Simulation summary

Crystal  Symmetry  Theory  Result
AlCu₂GaO₄  C2/m  PET-OMat-S (machine-learned potential)  cell volume 172.8 Å³; number of formula units Z 2; volume per atom 10.80 Å³
Hf₂O₈SnZr  I4̄2m  PBE  cell volume (Z = 2) 278.1 Å³
BaRh₉Y₂  R3̄m  r2SCAN  cell volume (hexagonal axes, 36 atoms) 636.1 Å³
MnTiCl4  C2/c  r2SCAN+U  cell volume 569.3 Å³; number of atoms in the cell 24
CeCu₂La₃O₈  Amm2  MACE-MPA-0 (machine-learned potential)  cell volume 397.3 Å³; number of formula units Z 2; volume per atom 14.19 Å³
Hg2OsCl8  C2/m  r2SCAN+rVV10  cell volume (22 atoms) 592.2 Å³
FNTh  R3̄m  r2SCAN+rVV10  cell volume (hexagonal axes, 18 atoms) 292.5 Å³
PdInSb  P42/mmc  r2SCAN  cell volume 136.5 Å³; number of formula units Z 2